Calculated properties

[hybrid DFT (HSE06)] CuAu-I ordered InGaAs2 in P-4m2, no. 115, As monovacancy neighboring a Be substitutional on Ga, an ordered alloy: transition level above valence band (+2/0) = 0.05 eV, transition level below conduction band (+2/0) = 0.58 eV
[r2SCAN with HSE06 band edges] scheelite-type KTcO4, vanadium substitutional on Tc: transition level above valence band (-1/-2) = 4.69 eV
[hybrid DFT (HSE06)] YCuTeS in P2_1/c, no. 14, N substitutional on S: transition level above valence band (0/-1) = 0.01 eV, transition level below conduction band (0/-1) = 1.12 eV
[hybrid DFT (HSE06)] Cs3LiTi7O16 in P1, N on O's site, site 1a at 0.45 0.33 0.58 (remark: further charges may be stable): transition level above valence band (+3/+2) = 1.75 eV, transition level below conduction band (+3/+2) = 2.81 eV, transition level above valence band (+2/+1) = 1.76 eV, transition level below conduction band (+2/+1) = 2.80 eV, transition level above valence band (+1/-1) = 1.76 eV, transition level below conduction band (+1/-1) = 2.80 eV
[hybrid DFT (HSE06)] melt-quenched amorphous SiN1.333, Br substitutional on N, mean over sites (remark: this method failed its lab check in oxides; a learned potential made the glass; the carrier often lies away from the defect): transition level above valence band (+2/+1) = 2.15 eV, transition level below conduction band (+2/+1) = 2.06 eV, transition level above valence band (+1/0) = 1.89 eV, transition level below conduction band (+1/0) = 2.32 eV
[hybrid DFT (HSE06)] wurtzite-derived CdGeN2, Fe substitutional on Ge: transition level above valence band (+2/+1) = 0.41 eV, transition level below conduction band (+2/+1) = 1.85 eV, transition level above valence band (+1/0) = 0.53 eV, transition level below conduction band (+1/0) = 1.73 eV, transition level above valence band (0/-1) = 1.10 eV, transition level below conduction band (0/-1) = 1.16 eV
[DFT (r2SCAN)] amorphous HfSiO4, Fe on Si's site, mean over sites (remark: the same calculation in HSE06 failed its lab check; a learned potential made the glass): transition level above valence band (+1/0) = 0.38 eV, transition level above valence band (0/-1) = 1.30 eV, transition level above valence band (-1/-2) = 3.49 eV, transition level above valence band (-2/-3) = 4.61 eV, transition level above valence band (+1/-1) = 0.84 eV
[r2SCAN+rVV10 with HSE06 band edges] CuScSb2S5 in Cmc2_1, no. 36, Sc monovacancy (remark: further charges may be stable): transition level above valence band (+1/-1) = 0.24 eV, transition level below conduction band (+1/-1) = 1.33 eV, transition level above valence band (-1/-3) = 0.56 eV, transition level below conduction band (-1/-3) = 1.02 eV
[DFT (r2SCAN)] monoclinic ZrO2, La substitutional on Zr neighboring a La substitutional on Zr (remark: the host may rearrange around La_Zr–La_Zr(0)): transition level above valence band (0/-2) = 0.47 eV
[r2SCAN with HSE06 band edges] Ta2RuPtSn2 in I-42d, no. 122, Ru monovacancy (remark: further charges may be stable): transition level above valence band (+2/+1) = 1.14 eV, transition level below conduction band (+2/+1) = 0.30 eV, transition level above valence band (+1/0) = 1.25 eV, transition level below conduction band (+1/0) = 0.19 eV
[hybrid DFT (HSE06)] CdIn4As4Se in R3m, As on Se's site: transition level above valence band (0/-1) = 0.04 eV, transition level below conduction band (0/-1) = 0.39 eV
[hybrid DFT (HSE06)] HgCd2Se2S in Cmc21, interstitial H: transition level above valence band (+1/0) = 1.20 eV, transition level below conduction band (+1/0) = 0.00 eV
[DD-RSH-CAM] LiNbO3-type ZnSnO3, Sn-on-Zn antisite defect (remark: further charges may be stable): transition level above valence band (+2/+1) = 4.32 eV, transition level below conduction band (+2/+1) = 0.05 eV, transition level above valence band (+1/0) = 4.36 eV, transition level below conduction band (+1/0) = 0.01 eV
[r2SCAN+rVV10 with HSE06 band edges] Sr2MgAs2 in Cmc2_1, no. 36, H interstitial defect: transition level above valence band (+1/-1) = 0.83 eV, transition level below conduction band (+1/-1) = 1.02 eV
[r2SCAN with HSE06 band edges] CaMgSe2 in R-3m, no. 166, F substitutional on Se: transition level above valence band (+1/0) = 3.09 eV, transition level below conduction band (+1/0) = 0.28 eV, transition level above valence band (0/-1) = 3.12 eV, transition level below conduction band (0/-1) = 0.25 eV
[hybrid DFT (HSE06)] stannite Cu2ZnSiS4 in I-42m, Si on Zn's site: transition level above valence band (+2/+1) = 0.85 eV, transition level below conduction band (+2/+1) = 1.70 eV, transition level above valence band (+1/0) = 1.05 eV, transition level below conduction band (+1/0) = 1.50 eV, transition level above valence band (0/-1) = 2.29 eV, transition level below conduction band (0/-1) = 0.26 eV
[r2SCAN+rVV10 with HSE06 band edges] Ag2HgSnTe3S in Cm, Ag vacancy: transition level above valence band (0/-1) = 0.03 eV, transition level below conduction band (0/-1) = 0.52 eV
[r2SCAN+rVV10 with HSE06 band edges] orthorhombic SiP2 in Pbam, interstitial H: transition level above valence band (+1/-1) = 1.39 eV, transition level below conduction band (+1/-1) = 0.49 eV
[DFT (r2SCAN)] beta-Ga2O3, Hf substitutional on Ga neighboring a Cl substitutional on O (remark: the host may rearrange around Cl_O–Hf_Ga(0); at or just beyond a band edge in HSE06): transition level above valence band (+2/0) = 3.52 eV
[r2SCAN+rVV10 with HSE06 band edges] As2Se3 in Pnma, no. 62, Ge substitutional on As, site 4c at 0.05 0.25 0.17 (remark: The perfect crystal gains by a distortion that a defect or a carrier set off in another calculation, so it is probably unstable at 0 K, and these numbers are for the undistorted form): transition level above valence band (+1/-1) = 0.43 eV, transition level below conduction band (+1/-1) = 0.85 eV
[r2SCAN with HSE06 band edges] tetragonal double perovskite Sr2GaSbO6, Ho substitutional on Sr (remark: 4f levels left out): transition level above valence band (+1/0) = 3.22 eV, transition level below conduction band (+1/0) = 0.01 eV
[DD-RSH-CAM] Mg3TeO6 in R3, no. 146, O monovacancy, site 9b at 0.05 0.37 0.28 (remark: further charges may be stable): transition level above valence band (+2/+1) = 3.81 eV, transition level below conduction band (+2/+1) = 3.22 eV, transition level above valence band (+1/0) = 4.19 eV, transition level below conduction band (+1/0) = 2.84 eV
[r2SCAN+rVV10 with HSE06 band edges] ZrOTe in P4/nmm, no. 129, Te interstitial: transition level above valence band (+2/+1) = 1.12 eV, transition level below conduction band (+2/+1) = 0.17 eV, transition level above valence band (+1/0) = 1.25 eV, transition level below conduction band (+1/0) = 0.04 eV
[hybrid DFT (HSE06)] In2Ge2O7 in Fd-3m, no. 227, Ge monovacancy: transition level above valence band (0/-2) = 2.28 eV, transition level below conduction band (0/-2) = 0.81 eV, transition level above valence band (-2/-4) = 2.91 eV, transition level below conduction band (-2/-4) = 0.18 eV